First-principles data

## amorphous Fe53B25Co22
r2SCAN results
remark: a learned potential made the glass
density: 7.527 g/cm³
mean coordination: 12.085
mean bond length: 2.422 Å
formation energy: -0.015 eV/atom

## TlPb2AlF8 (P-1)
r2SCAN results
energy above hull: 44 meV/atom
cohesive energy: 4.39 eV/atom
density: 7.00 g/cm³
formation energy with spin-orbit coupling: -2.789 eV/atom